compound	space group	method	exfoliation energy by the RPA [meV/Å²]
Mg5O4(OH)2	R-3m	the RPA on parting layers (on PBEsol's orbitals, with r2SCAN+rVV10's spacing and relaxation)	18.8